Simulation summary

Calculations on lutetium tantalate (LuTaO4) (P-4m2, #115) with DFT-PBE yield a unit cell volume (Z = 1) of 67.67 Å³.
With r2SCAN+rVV10, we obtain for Br6I2KLi (P1, #1) a volume of the unit cell (10 atoms) of 337.5 Å³.
With vdW-DF-cx, we obtain for In2LiRh (Fm-3m, #225) a unit-cell volume of 273.1 Å³ and a number of atoms in the cell of 16.
Calculations on AlBe4C4NSi2 (P3m1, #156) with DFT-r2SCAN yield a cell volume of 103.1 Å³, a number of formula units Z of 1 and a volume per atom of 8.590 Å³.
Calculations on Co2CuInTe4 (I-42m, #121) with r2SCAN+rVV10 yield a volume of the unit cell (16 atoms) of 442.2 Å³.
Calculations on magnesium metal (Mg) (C2/m, #12) with DFT-PBEsol yield a unit cell volume of 135.3 Å³, a number of atoms in the cell of 6 and a volume per atom of 22.55 Å³.
Calculations on AlAs4Ga2In (I-4, #82) with DFT-r2SCAN yield a unit cell volume of 385.5 Å³, a number of formula units Z of 2 and a volume per atom of 24.09 Å³.
Calculations on MnTa4W (P4/mmm, #123) with DFT-r2SCAN yield a volume of the conventional unit cell (6 atoms) of 98.22 Å³.
Calculations on Al2AsIn2P2Sb (Pmm2, #25) with DFT-PBE yield a cell volume V of 210.7 Å³ and a number of formula units Z of 1.
With SevenNet-l3i5 (machine-learned potential), we obtain for La4N4STe3Ti2 (Amm2, #38) a cell volume V of 592.8 Å³ and a number of atoms in the cell of 28.
Calculations on CdSiTe4Tl2 (I-42m, #121) with PET-OMat-S (machine-learned potential) yield a unit-cell volume of 534.9 Å³ and a number of formula units Z of 2.
With SevenNet-l3i5 (machine-learned potential), we obtain for CaO9Ru3Sr2 (P4/mmm, #123) a cell volume V (Z = 1) of 187.1 Å³ and a volume per atom of 12.47 Å³.